First-principles data

## Ta4MnS8 [P63/mmc]
PBEsol results
remark: not the ground state
cell volume: 447.8 Å³
number of atoms in the cell: 26

## Bi1 C1 Li1 Y2 [P4/mmm, no. 123]
r²SCAN results
volume of the unit cell: 106.4 Å³
number of formula units Z: 1

## Be2 K2 Mn1 S4 [C2/c, no. 15]
r²SCAN results
volume of the conventional unit cell: 730.8 Å³
number of atoms in the cell: 36

## Hg2 In1 Sb5 [Cm, no. 8]
r²SCAN results
cell volume V: 483.5 Å³
number of formula units Z: 2
volume per atom: 30.22 Å³

## B6 Hf2 Y1 [P6/mmm, no. 191]
r²SCAN results
cell volume (Z = 1): 95.13 Å³
volume per atom: 10.57 Å³

## Mg2 N3 Sb1 [C2/c, no. 15]
HSE06 results
unit cell volume: 301.9 Å³
number of atoms in the cell: 24

## Ba1 O6 Pd1 Se2 [C2/c, no. 15]
r²SCAN results
unit-cell volume (Z = 4): 690.2 Å³
volume per atom: 17.25 Å³

## Ba3 Cl2 I1 P3 Sr3 [Cm, no. 8]
r²SCAN results
volume of the unit cell: 830.9 Å³
number of formula units Z: 2

## Al1 Co1 Fe14 [Cmmm, no. 65]
r²SCAN results
unit cell volume (Z = 2): 376.6 Å³

## Ac1 Cu3 O4 [Pm-3n, no. 223]
r²SCAN results
volume of the conventional unit cell: 200.6 Å³
number of atoms in the cell: 16

## Co1 Ge1 Mn1 [P6_3/mmc, no. 194]
r²SCAN results
remark: doubtful
unit cell volume (Z = 2): 76.41 Å³

## Al3 Au2 Sc2 Zn1 [P-4m2, no. 115]
SevenNet-l3i5 (machine-learned potential) results
unit-cell volume: 139.5 Å³
number of atoms in the cell: 8
volume per atom: 17.43 Å³